According to r2SCAN, tetragonal CaRh2Ga2 (space group P4/mbm) has a formation energy of -0.69 eV/atom. At the r2SCAN level, Sr4Ag3Sn (space group Pmm2) (+3% biaxial strain in the (001) plane) shows a longest distance from Sn to its first shell of neighbours of 2.958 Å and a strain normal to the (001) plane of -2.668 %. At the HSE06 + spin-orbit coupling level, hexagonal BaCuAs (space group P63/mmc) shows a undoped conductivity over relaxation time (300 K) of 0.19 ×10¹⁸ per Ω m s, a undoped conductivity over relaxation time (600 K) of 1.3 ×10¹⁸ per Ω m s and a undoped conductivity over relaxation time (900 K) of 3.4 ×10¹⁸ per Ω m s. At the r2SCAN level, a neutral H vacancy in SmH2 (space group Fm-3m) (H-rich) shows a unrelaxed formation energy of 1.62 eV.